{"formula": "NbLuO4", "sg": "C2/m, monoclinic", "xc": "r2SCAN", "electrons per atom (filled shells, O 2p)": 4.9, "band centre from the valence band top (filled shells, O 2p) [eV]": -2.00}
{"formula": "Rb4BiPu3Se8", "sg": "R-3m", "xc": "r2SCAN+rVV10", "electrons per atom (filled shells, Rb 4p)": 6.0, "band centre from the valence band top (filled shells, Rb 4p) [eV]": -11.35, "electrons per atom (filled shells, Bi 6s)": 2.0, "band centre from the valence band top (filled shells, Bi 6s) [eV]": -10.49, "electrons per atom (filled shells, Bi 6p)": 2.2, "electrons per atom (filled shells, Pu 6d)": 2.0}
{"formula": "Ag2PbF6", "sg": "P-1", "xc": "r2SCAN+rVV10", "electrons per atom (filled shells, F 2p)": 5.6, "band centre from the valence band top (filled shells, F 2p) [eV]": -3.29}
{"formula": "NaNi(SO4)F·2H2O", "sg": "P21/m", "xc": "r2SCAN+U", "electrons per atom (filled shells, Ni 3d)": 8.2, "band centre from the valence band top (filled shells, Ni 3d) [eV]": -1.88, "electrons per atom (filled shells, H 1s)": 0.4, "band centre from the valence band top (filled shells, H 1s) [eV]": -7.40, "electrons per atom (filled shells, S 3p)": 1.2, "band centre from the valence band top (filled shells, S 3p) [eV]": -6.06}
{"formula": "Na2TlAg3Cl6", "sg": "C2/m", "xc": "r2SCAN+rVV10", "electrons per atom (filled shells, Tl 6s)": 1.9, "band centre from the valence band top (filled shells, Tl 6s) [eV]": -3.99, "electrons per atom (filled shells, Tl 6p)": 0.9, "electrons per atom (filled shells, Ag 4d)": 9.9, "band centre from the valence band top (filled shells, Ag 4d) [eV]": -2.31, "electrons per atom (filled shells, Cl 3p)": 5.6}
{"formula": "CoLaF7", "sg": "P2_1/c, monoclinic", "xc": "r2SCAN+U", "electrons per atom (filled shells, F 2p)": 5.5, "band centre from the valence band top (filled shells, F 2p) [eV]": -1.81}
{"formula": "Zn5CoY6", "sg": "Immm, orthorhombic", "xc": "r2SCAN", "electrons per atom (filled shells, Y 4d)": 2.5, "band centre from the Fermi level (filled shells, Y 4d) [eV]": -1.73, "electrons per atom (filled shells, Co 3d)": 7.8, "band centre from the Fermi level (filled shells, Co 3d) [eV]": -1.97, "electrons per atom (filled shells, Zn 3d)": 9.9, "band centre from the Fermi level (filled shells, Zn 3d) [eV]": -7.21}
{"formula": "InAg3Sr4", "sg": "Pmm2, orthorhombic", "xc": "r2SCAN", "electrons per atom (filled shells, Ag 4d)": 9.9, "band centre from the Fermi level (filled shells, Ag 4d) [eV]": -4.99, "electrons per atom (filled shells, In 5s)": 1.7, "band centre from the Fermi level (filled shells, In 5s) [eV]": -5.30, "electrons per atom (filled shells, In 5p)": 3.1, "band centre from the Fermi level (filled shells, In 5p) [eV]": -1.30}
{"formula": "Ga3Nb2Zr3", "sg": "P6_3/mcm, hexagonal", "xc": "r2SCAN", "electrons per atom (filled shells, Ga 4p)": 2.4, "band centre from the Fermi level (filled shells, Ga 4p) [eV]": -1.99}
{"formula": "morinite (NaCa2Al2(PO4)2(OH)F4·2H2O)", "xc": "r2SCAN", "electrons per atom (filled shells, Al 3p)": 0.6, "band centre from the valence band top (filled shells, Al 3p) [eV]": -4.81, "electrons per atom (filled shells, H 1s)": 0.4, "band centre from the valence band top (filled shells, H 1s) [eV]": -6.79, "electrons per atom (filled shells, P 3p)": 1.1, "band centre from the valence band top (filled shells, P 3p) [eV]": -4.68}
{"formula": "C8H10Cl6Mo2O5S", "sg": "P-1, triclinic", "xc": "r2SCAN+rVV10", "electrons per atom (filled shells, O 2p)": 4.5, "band centre from the valence band top (filled shells, O 2p) [eV]": -4.50, "electrons per atom (filled shells, S 3p)": 1.3, "band centre from the valence band top (filled shells, S 3p) [eV]": -7.72, "electrons per atom (filled shells, Cl 3p)": 5.3, "band centre from the valence band top (filled shells, Cl 3p) [eV]": -2.51}
{"formula": "PdIr3La2Sb4", "sg": "P-4m2, tetragonal", "xc": "r2SCAN", "electrons per atom (filled shells, Pd 4d)": 9.3, "band centre from the Fermi level (filled shells, Pd 4d) [eV]": -3.39, "electrons per atom (filled shells, Sb 5s)": 1.5, "band centre from the Fermi level (filled shells, Sb 5s) [eV]": -10.37, "electrons per atom (filled shells, Sb 5p)": 3.3, "band centre from the Fermi level (filled shells, Sb 5p) [eV]": -4.11}
{"formula": "RuTlCsF6", "sg": "Imm2, orthorhombic", "xc": "r2SCAN", "electrons per atom (filled shells, Ru 4d)": 5.6, "band centre from the valence band top (filled shells, Ru 4d) [eV]": -4.01, "electrons per atom (filled shells, F 2p)": 5.6, "band centre from the valence band top (filled shells, F 2p) [eV]": -4.72}
{"formula": "TiTeSe4", "sg": "Imma, orthorhombic", "xc": "r2SCAN+rVV10", "electrons per atom (filled shells, Ti 3d)": 2.6, "band centre from the valence band top (filled shells, Ti 3d) [eV]": -2.86, "electrons per atom (filled shells, Te 5s)": 1.9, "band centre from the valence band top (filled shells, Te 5s) [eV]": -12.07, "electrons per atom (filled shells, Te 5p)": 3.2, "electrons per atom (filled shells, Se 4p)": 4.5}
{"formula": "PdAs2F8", "sg": "C2/m", "xc": "r2SCAN+rVV10", "electrons per atom (filled shells, Pd 4d)": 8.4, "band centre from the valence band top (filled shells, Pd 4d) [eV]": -1.28, "electrons per atom (filled shells, As 4s)": 1.6, "band centre from the valence band top (filled shells, As 4s) [eV]": -7.65, "electrons per atom (filled shells, As 4p)": 1.3, "band centre from the valence band top (filled shells, As 4p) [eV]": -5.58}
{"formula": "Rb2TlSb", "sg": "P21/m", "xc": "r2SCAN+rVV10", "electrons per atom (filled shells, Rb 4p)": 6.0, "band centre from the valence band top (filled shells, Rb 4p) [eV]": -12.14, "electrons per atom (filled shells, Tl 6s)": 1.7, "band centre from the valence band top (filled shells, Tl 6s) [eV]": -5.93, "electrons per atom (filled shells, Tl 6p)": 1.8, "electrons per atom (filled shells, Sb 5s)": 1.7}
{"formula": "ABW-type LiZnPO4·H2O", "xc": "r2SCAN", "electrons per atom (filled shells, O 2p)": 5.1, "band centre from the valence band top (filled shells, O 2p) [eV]": -2.90}
{"formula": "Sn2AlLa", "sg": "P4/mmm, tetragonal", "xc": "r2SCAN", "electrons per atom (filled shells, La 5d)": 2.5, "band centre from the Fermi level (filled shells, La 5d) [eV]": -2.66, "electrons per atom (filled shells, La 4f)": 0.2, "band centre from the Fermi level (filled shells, La 4f) [eV]": -1.17, "electrons per atom (filled shells, Al 3p)": 1.7, "band centre from the Fermi level (filled shells, Al 3p) [eV]": -2.82}
{"formula": "Zn7Ag2La3", "sg": "R-3m, rhombohedral", "xc": "r2SCAN", "electrons per atom (filled shells, La 5d)": 2.9, "band centre from the Fermi level (filled shells, La 5d) [eV]": -1.87, "electrons per atom (filled shells, La 4f)": 0.2, "band centre from the Fermi level (filled shells, La 4f) [eV]": -1.30, "electrons per atom (filled shells, Ag 4d)": 9.8, "band centre from the Fermi level (filled shells, Ag 4d) [eV]": -5.24}
{"formula": "AlBiO3", "sg": "R-3, rhombohedral", "xc": "r2SCAN+rVV10", "electrons per atom (filled shells, O 2p)": 5.1, "band centre from the valence band top (filled shells, O 2p) [eV]": -2.42}
{"formula": "RuTlTeO6", "sg": "P312, trigonal", "xc": "r2SCAN", "electrons per atom (filled shells, Te 5s)": 0.8, "band centre from the valence band top (filled shells, Te 5s) [eV]": -9.99, "electrons per atom (filled shells, Te 5p)": 1.3, "band centre from the valence band top (filled shells, Te 5p) [eV]": -5.96, "electrons per atom (filled shells, O 2p)": 4.9, "band centre from the valence band top (filled shells, O 2p) [eV]": -3.29}
{"formula": "ThSe2O7", "sg": "P2_1/c, monoclinic", "xc": "r2SCAN", "electrons per atom (filled shells, O 2p)": 4.8, "band centre from the valence band top (filled shells, O 2p) [eV]": -2.27}
{"formula": "PbNa6I8", "sg": "Fm-3m, cubic", "xc": "r2SCAN+rVV10", "electrons per atom (filled shells, Pb 6s)": 2.0, "band centre from the valence band top (filled shells, Pb 6s) [eV]": -6.66, "electrons per atom (filled shells, Pb 6p)": 1.6, "electrons per atom (filled shells, I 5p)": 5.6, "band centre from the valence band top (filled shells, I 5p) [eV]": -1.38}
{"formula": "ZnRbSbTe3", "sg": "Cmcm, orthorhombic", "xc": "r2SCAN+rVV10", "electrons per atom (filled shells, Sb 5p)": 2.7, "electrons per atom (filled shells, Te 5s)": 1.9, "band centre from the Fermi level (filled shells, Te 5s) [eV]": -10.96, "electrons per atom (filled shells, Te 5p)": 4.7, "band centre from the Fermi level (filled shells, Te 5p) [eV]": -2.32}
{"formula": "C20H14F2O3", "sg": "P-1, triclinic", "xc": "r2SCAN+rVV10", "electrons per atom (filled shells, F 2p)": 5.3, "band centre from the valence band top (filled shells, F 2p) [eV]": -5.96}
{"formula": "Ga3NiNb12", "sg": "Pmmm, orthorhombic", "xc": "r2SCAN", "electrons per atom (filled shells, Nb 4d)": 4.3, "band centre from the Fermi level (filled shells, Nb 4d) [eV]": -2.01, "electrons per atom (filled shells, Ni 3d)": 8.7, "band centre from the Fermi level (filled shells, Ni 3d) [eV]": -2.34, "electrons per atom (filled shells, Ga 4s)": 1.0, "band centre from the Fermi level (filled shells, Ga 4s) [eV]": -7.13}
{"formula": "Ti8CN7", "sg": "Fm-3m, cubic", "xc": "r2SCAN", "electrons per atom (filled shells, Ti 3d)": 2.5, "band centre from the Fermi level (filled shells, Ti 3d) [eV]": -4.09, "electrons per atom (filled shells, C 2p)": 3.4, "band centre from the Fermi level (filled shells, C 2p) [eV]": -4.14, "electrons per atom (filled shells, N 2p)": 4.2, "band centre from the Fermi level (filled shells, N 2p) [eV]": -5.44}
{"formula": "La7SbSe5", "sg": "Cmcm, orthorhombic", "xc": "r2SCAN+rVV10", "electrons per atom (filled shells, Sb 5p)": 3.6, "band centre from the Fermi level (filled shells, Sb 5p) [eV]": -2.60, "electrons per atom (filled shells, Se 4p)": 4.4, "band centre from the Fermi level (filled shells, Se 4p) [eV]": -4.38}
{"formula": "Ga8Au3Ca3", "sg": "C2/m, monoclinic", "xc": "r2SCAN", "electrons per atom (filled shells, Au 5d)": 9.6, "band centre from the Fermi level (filled shells, Au 5d) [eV]": -5.31, "electrons per atom (filled shells, Ga 4s)": 1.2, "band centre from the Fermi level (filled shells, Ga 4s) [eV]": -6.46, "electrons per atom (filled shells, Ga 4p)": 2.4, "band centre from the Fermi level (filled shells, Ga 4p) [eV]": -3.43}
{"formula": "Pu3RhK2O12", "sg": "P1, triclinic", "xc": "r2SCAN+U", "electrons per atom (filled shells, K 3p)": 6.0, "band centre from the valence band top (filled shells, K 3p) [eV]": -12.98, "electrons per atom (filled shells, Rh 4d)": 7.0, "band centre from the valence band top (filled shells, Rh 4d) [eV]": -2.74, "electrons per atom (filled shells, Pu 6d)": 1.5, "band centre from the valence band top (filled shells, Pu 6d) [eV]": -4.27}
{"formula": "huntite-type YAl3B4O12", "xc": "r2SCAN", "electrons per atom (filled shells, Y 4d)": 1.1, "band centre from the valence band top (filled shells, Y 4d) [eV]": -3.10, "electrons per atom (filled shells, Al 3p)": 0.7, "band centre from the valence band top (filled shells, Al 3p) [eV]": -4.48, "electrons per atom (filled shells, B 2p)": 1.0, "band centre from the valence band top (filled shells, B 2p) [eV]": -4.73}
{"formula": "ordered IrGa0.5Al1.5", "sg": "Pmc2_1, orthorhombic", "xc": "r2SCAN", "electrons per atom (filled shells, Ir 5d)": 8.2, "band centre from the Fermi level (filled shells, Ir 5d) [eV]": -3.22, "electrons per atom (filled shells, Ga 4s)": 1.0, "band centre from the Fermi level (filled shells, Ga 4s) [eV]": -6.94, "electrons per atom (filled shells, Ga 4p)": 2.1, "band centre from the Fermi level (filled shells, Ga 4p) [eV]": -4.10}